DFT results

Be<sub>2</sub>Ni<sub>3</sub> in P4/mmm by DFT (r2SCAN) → average volume per atom 9 Å³/atom
Au<sub>3</sub>Ge<sub>4</sub>InSr<sub>2</sub> in P-4m2 by DFT (r2SCAN) → average volume per atom 22 Å³/atom
C<sub>15</sub>LiNb<sub>12</sub>S<sub>6</sub>Ta<sub>6</sub> in P31m by DFT (r2SCAN) → average volume per atom 13 Å³/atom
Cl<sub>9</sub>Cu<sub>2</sub>Rb<sub>3</sub> in C2/c by hybrid DFT (HSE06) → average volume per atom 29 Å³/atom